Calculated properties

Mg3SnSe4 in I-42m was studied in r²SCAN+rVV10, where its nearest neighbours (Mg–Se) equals 2.56 Å and its nearest neighbours (Sn–Se) equals 2.89 Å.

Li2Co3O6 in Cc, No. 9 was studied in r²SCAN+U, where its distance to the next valence band of its spin equals 0.00 eV.

Ta2CuZn3 in P6_3/mmc, No. 194 was studied in r2SCAN, where its net spin moment (with spin-orbit coupling) equals 0.37 μB per formula unit.

Within r²SCAN+rVV10 with HSE06 band edges, Cu vacancy in La3CuSiSe7 in P63 (remark: further charges may be stable) is found to have a unpaired electrons (charge 0) of 1 and a unpaired electrons (charge -1) of 0.00.

AlSb (110) [F-43m] covered by NdHg (110) [Pm-3m] was studied in r²SCAN+rVV10, where its shortest distance across equals 2.75 Å and its interface dipole equals -0.761 eV.

Within evGW0@r²SCAN, RbGaBr6 in P1, No. 1 is found to have a theoretical band gap of 5.5 eV.

P-type carriers in Zr2Ni2InSb in I-42d, No. 122 was studied in HSE06 + spin-orbit coupling, where its Seebeck coefficient at 300 K (doping 1e+18 per cm³) equals 656 μV/K, its Seebeck coefficient at 300 K (doping 1e+19 per cm³) equals 458 μV/K, its Seebeck coefficient at 300 K (doping 1e+20 per cm³) equals 261 μV/K and its Seebeck coefficient at 300 K (doping 1e+21 per cm³) equals 86 μV/K.

Within r2SCAN, Er2Mn3Si5 in P4/mnc, No. 128 is found to have a mean Bader charge (Er) of 1.54 e, a mean Bader charge (Mn) of 0.11 e and a mean Bader charge (Si) of -0.68 e.

Within r2SCAN, Ta2Mn3Fe in P63/mmc is found to have a log moment slope with log volume of 2.50 and a hydrostatic bulk modulus of 166 GPa.

HgZnSeTe in C2, No. 5 (P1 ordering, 50% unlike pairs) was studied in HSE06, where its theoretical band gap equals 0.8 eV.

Within r2SCAN, Sr2Ag4Al3 in Fmmm, No. 69 is found to have a reflectance (450 nm) of 61 %, a reflectance (550 nm) of 63 %, a reflectance (633 nm) of 61 % and a reflectance (650 nm) of 62 %.

InAl2Te3 in C2/m, No. 12 was studied in HSE06+D3, where its theoretical band gap equals 1.1 eV.